Calculated properties

1. AgGa$_4$Bi (C2/m): r2SCAN meta-GGA imaginary part of the interband dielectric function at 0.5 eV 101, imaginary part of the interband dielectric function at 0.75 eV 89, imaginary part of the interband dielectric function at 1 eV 73, imaginary part of the interband dielectric function at 1.25 eV 65, imaginary part of the interband dielectric function at 1.5 eV 52, imaginary part of the interband dielectric function at 2 eV 36
2. Ba$_3$Ir$_4$Ga$_4$ (I$\bar{4}$3m): r2SCAN meta-GGA imaginary part of the interband dielectric function at 3 eV 12, imaginary part of the interband dielectric function at 5 eV 7.1
3. YAg$_3$Ni$_4$O$_{12}$ (Im$\bar{3}$): r2SCAN+U imaginary part of the interband dielectric function at 3 eV 7.8, imaginary part of the interband dielectric function at 5 eV 3.2
4. Zr$_2$NiPd$_3$Al$_2$ (P3m1): r2SCAN meta-GGA imaginary part of the interband dielectric function at 3 eV 16, imaginary part of the interband dielectric function at 5 eV 7.8
5. TbRhSi$_3$ (I4mm): r2SCAN meta-GGA imaginary part of the interband dielectric function at 3 eV 18, imaginary part of the interband dielectric function at 5 eV 8.6
6. TiV$_2$Mo (P4/mmm): r2SCAN meta-GGA imaginary part of the interband dielectric function at 3 eV 22, imaginary part of the interband dielectric function at 5 eV 11
7. RuZn13 (C2/m): r2SCAN meta-GGA imaginary part of the interband dielectric function at 3 eV 23, imaginary part of the interband dielectric function at 5 eV 5.5
8. Ag$_3$Sn (P$\bar{6}$m2): r2SCAN meta-GGA imaginary part of the interband dielectric function at 0.5 eV 55, imaginary part of the interband dielectric function at 0.75 eV 18, imaginary part of the interband dielectric function at 1 eV 16, imaginary part of the interband dielectric function at 1.25 eV 27, imaginary part of the interband dielectric function at 1.5 eV 13, imaginary part of the interband dielectric function at 2 eV 8.0
9. MoPd$_2$Ag (P4/mmm): r2SCAN meta-GGA imaginary part of the interband dielectric function at 0.5 eV 71, imaginary part of the interband dielectric function at 0.75 eV 54, imaginary part of the interband dielectric function at 1 eV 41, imaginary part of the interband dielectric function at 1.25 eV 35, imaginary part of the interband dielectric function at 1.5 eV 27, imaginary part of the interband dielectric function at 2 eV 25
10. Ni$_2$AgZn$_9$ (P4/mmm): r2SCAN meta-GGA imaginary part of the interband dielectric function at 0.5 eV 47, imaginary part of the interband dielectric function at 0.75 eV 14, imaginary part of the interband dielectric function at 1 eV 9.3, imaginary part of the interband dielectric function at 1.25 eV 7.7, imaginary part of the interband dielectric function at 1.5 eV 15, imaginary part of the interband dielectric function at 2 eV 17
11. RuRh$_9$Pt$_2$ (P4/mmm): r2SCAN meta-GGA imaginary part of the interband dielectric function at 3 eV 16, imaginary part of the interband dielectric function at 5 eV 3.9
12. TiPt$_3$ (P6$_3$/mmc): r2SCAN meta-GGA imaginary part of the interband dielectric function at 3 eV 34, imaginary part of the interband dielectric function at 5 eV 7.9
13. Hf$_3$NiRu$_2$GaAl$_2$ (Amm2): r2SCAN meta-GGA imaginary part of the interband dielectric function at 3 eV 17, imaginary part of the interband dielectric function at 5 eV 11
14. Sc5Sb4Te (Immm): r2SCAN+rVV10 imaginary part of the interband dielectric function at 3 eV 13, imaginary part of the interband dielectric function at 5 eV 7.3
15. ThGa$_2$ (I4$_1$/amd): r2SCAN meta-GGA imaginary part of the interband dielectric function at 0.5 eV 72, imaginary part of the interband dielectric function at 0.75 eV 48, imaginary part of the interband dielectric function at 1 eV 30, imaginary part of the interband dielectric function at 1.25 eV 28, imaginary part of the interband dielectric function at 1.5 eV 24, imaginary part of the interband dielectric function at 2 eV 24
16. Pd$_3$AuP$_8$ (R$\bar{3}$): r2SCAN meta-GGA imaginary part of the interband dielectric function at 3 eV 23, imaginary part of the interband dielectric function at 5 eV 6.8
17. Mg$_2$PtGa$_2$ (C2/m): r2SCAN meta-GGA imaginary part of the interband dielectric function at 3 eV 13, imaginary part of the interband dielectric function at 5 eV 4.8
18. Hf$_2$Ta$_3$Ru (P6$_3$/mmc): r2SCAN meta-GGA imaginary part of the interband dielectric function at 3 eV 14, imaginary part of the interband dielectric function at 5 eV 9.6
19. V4GaC2P (P-6m2): r2SCAN meta-GGA imaginary part of the interband dielectric function at 0.5 eV 49, imaginary part of the interband dielectric function at 0.75 eV 29, imaginary part of the interband dielectric function at 1 eV 37, imaginary part of the interband dielectric function at 1.25 eV 30, imaginary part of the interband dielectric function at 1.5 eV 32, imaginary part of the interband dielectric function at 2 eV 20
20. MgRuCuGa (Pmmm): r2SCAN meta-GGA imaginary part of the interband dielectric function at 3 eV 16, imaginary part of the interband dielectric function at 5 eV 10
21. SrRh$_4$B (P6/mmm): r2SCAN meta-GGA imaginary part of the interband dielectric function at 0.5 eV 74, imaginary part of the interband dielectric function at 0.75 eV 57, imaginary part of the interband dielectric function at 1 eV 46, imaginary part of the interband dielectric function at 1.25 eV 36, imaginary part of the interband dielectric function at 1.5 eV 30, imaginary part of the interband dielectric function at 2 eV 23
22. Cu$_3$AsSe$_2$S$_2$ (Fmm2): r2SCAN meta-GGA imaginary part of the interband dielectric function at 0.5 eV 25, imaginary part of the interband dielectric function at 0.75 eV 20, imaginary part of the interband dielectric function at 1 eV 11, imaginary part of the interband dielectric function at 1.25 eV 7.6, imaginary part of the interband dielectric function at 1.5 eV 5.8, imaginary part of the interband dielectric function at 2 eV 7.0
23. kagome CsTi$_3$Bi$_5$: r2SCAN+rVV10 imaginary part of the interband dielectric function at 3 eV 10, imaginary part of the interband dielectric function at 5 eV 8.2
24. Sr$_2$NiCu$_3$As$_4$ (P$\bar{4}$m2): r2SCAN meta-GGA imaginary part of the interband dielectric function at 0.5 eV 78, imaginary part of the interband dielectric function at 0.75 eV 49, imaginary part of the interband dielectric function at 1 eV 17, imaginary part of the interband dielectric function at 1.25 eV 8.0, imaginary part of the interband dielectric function at 1.5 eV 7.9, imaginary part of the interband dielectric function at 2 eV 4.6